Calculated properties

According to r2SCAN+rVV10, Sn2TlBr5 [I4/mcm, tetragonal] has a volume of the unit cell (Z = 4) of 979.5 Å³.
At the HSE06 level, WLa15Ba8O32 [R-3m, rhombohedral] shows a volume of the unit cell (hexagonal axes) of 3362 Å³, a number of atoms in the cell of 168 and a volume per atom of 20.01 Å³.
At the PBE+D3(BJ) level, C [Fd-3m] shows a volume of the unit cell of 45.21 Å³, a number of atoms in the cell of 8 and a volume per atom of 5.652 Å³.
According to r2SCAN+D3(BJ), Si2Sb2Te5Se [P1, triclinic] has a volume of the unit cell of 314.3 Å³, a number of formula units Z of 1 and a volume per atom of 31.43 Å³.
According to PBEsol, ZnTe [P6_3/mmc, hexagonal] has a volume of the unit cell of 90.86 Å³ and a number of atoms in the cell of 4.
According to LDA, GeSc4STe6 [P-3m1] has a volume of the unit cell of 312.1 Å³ and a number of atoms in the cell of 12.
According to Stillinger-Weber (force field), Zn2STe [P3m1] has a volume of the unit cell (4 atoms) of 97.12 Å³ and a volume per atom of 24.28 Å³.
According to optB88-vdW, YLaPS [R3m, rhombohedral] has a volume of the unit cell (hexagonal axes) of 290.0 Å³ and a number of atoms in the cell of 12.
At the r2SCAN level, GaSc2N3 [Pnma, orthorhombic] shows a volume of the unit cell (Z = 4) of 327.8 Å³.
According to GFN1-xTB (tight binding), WMoS2Se2 [R3m] has a volume of the unit cell (hexagonal axes) of 327.2 Å³ and a number of formula units Z of 3.
At the r2SCAN level, Ga5FeNb [P4/mmm, tetragonal] shows a volume of the unit cell (7 atoms) of 106.3 Å³ and a volume per atom of 15.18 Å³.
At the r2SCAN level, Tl2GdCa [P4/mmm, tetragonal] shows a volume of the unit cell (4 atoms) of 112.2 Å³.
According to SG4, SnZn2AuSr [I4mm, tetragonal] has a volume of the unit cell of 221.3 Å³, a number of formula units Z of 2 and a volume per atom of 22.13 Å³.
According to r2SCAN, La2SrB15H2 [I4/mmm, tetragonal] has a volume of the unit cell of 832.0 Å³ and a number of atoms in the cell of 80.
At the r2SCAN+rVV10 level, IrNaK2F6 [Fm-3m, cubic] shows a volume of the unit cell (Z = 4) of 576.4 Å³.
At the LDA level, Heusler InNi2U shows a volume of the unit cell (Z = 4) of 252.7 Å³.